When the O 1s core level of Lu2Ru2O7 (Fd-3m) is calculated with HSE06, the binding energy with respect to the top of the valence band is 527.82 eV.

When Sr 3d5/2 core electrons in orthorhombic strontium pyroniobate (Sr2Nb2O7) (Cmcm, orthorhombic) is calculated with HSE06, the binding energy with respect to the top of the valence band is 129.63 eV.

We ran HSE06 on Al 2p3/2 core electrons in triclinic Ga3AlO6 (P-1, triclinic) and found that its binding energy with respect to the top of the valence band is 71.07 eV.

When O 1s core electrons in monoclinic ZrVO4 (P2/c, monoclinic) is calculated with r2SCAN+U, the binding energy with respect to the top of the valence band is 529.15 eV.